Simulation summary

compound	space group	case	method	lattice thermal conductivity within one 100 nm grain (a) [W/(m K)]	lattice thermal conductivity within one 100 nm grain (b) [W/(m K)]	lattice thermal conductivity within one 100 nm grain (c) [W/(m K)]
CoTeO₄	No. 10	at 600 kelvin	r2SCAN+U+rVV10	1.6	10	4.4